Calculated properties

crystal, symmetry, method, result
BaGa2Ge2O8, "C2/c, #15", r²SCAN, "barium 5p occupation number per atom 5.9; barium 5p band centre (filled states only, valence band top at zero) -9.80 eV; gallium 4s occupation number per atom 0.5; gallium 4s band centre (filled states only, valence band top at zero) -5.37 eV; gallium 4p occupation number per atom 0.8; gallium 4p band centre (filled states only, valence band top at zero) -2.82 eV"
CaLa2Au3, "P4/mmm, #123", r²SCAN, lanthanum 5d occupation number per atom 2.3; centre of gravity of the occupied La 5d states with respect to the Fermi energy -2.46 eV; lanthanum 4f occupation number per atom 0.2; centre of gravity of the occupied La 4f states with respect to the Fermi energy -2.20 eV; gold 5d occupation number per atom 9.6; centre of gravity of the occupied Au 5d states with respect to the Fermi energy -4.80 eV
CaGa2Br8, "C2/m, #12", r2SCAN+rVV10, "gallium 4s occupation number per atom 0.9; gallium 4s band centre (filled states only, valence band top at zero) -7.00 eV; gallium 4p occupation number per atom 1.6; bromine 4p occupation number per atom 5.4; bromine 4p band centre (filled states only, valence band top at zero) -1.37 eV"
SrNiPdAs2, I-4m2, r²SCAN, nickel 3d occupation number per atom 9.0; centre of gravity of the occupied Ni 3d states with respect to the Fermi energy -1.62 eV; palladium 4d occupation number per atom 9.3; centre of gravity of the occupied Pd 4d states with respect to the Fermi energy -3.67 eV; arsenic 4s occupation number per atom 1.7; centre of gravity of the occupied As 4s states with respect to the Fermi energy -11.68 eV
Ti5S8, "Pm, #6", r2SCAN+rVV10, titanium 3d occupation number per atom 2.8; centre of gravity of the occupied Ti 3d states with respect to the Fermi energy -3.34 eV; sulfur 3p occupation number per atom 4.6; centre of gravity of the occupied S 3p states with respect to the Fermi energy -4.00 eV
KUO2S, P4mm, r²SCAN, "potassium 3p occupation number per atom 6.0; potassium 3p band centre (filled states only, valence band top at zero) -12.70 eV; uranium 6d occupation number per atom 1.8; uranium 6d band centre (filled states only, valence band top at zero) -3.92 eV; uranium 5f occupation number per atom 2.6; uranium 5f band centre (filled states only, valence band top at zero) -1.66 eV"
Y2Pd2Al, C2/c, r²SCAN, yttrium 4d occupation number per atom 1.9; centre of gravity of the occupied Y 4d states with respect to the Fermi energy -2.28 eV; palladium 4d occupation number per atom 9.3; centre of gravity of the occupied Pd 4d states with respect to the Fermi energy -3.69 eV; aluminum 3p occupation number per atom 2.4; centre of gravity of the occupied Al 3p states with respect to the Fermi energy -2.44 eV
Ni2PtGe, "Cmcm, #63", r²SCAN, germanium 4p occupation number per atom 3.1; centre of gravity of the occupied Ge 4p states with respect to the Fermi energy -4.92 eV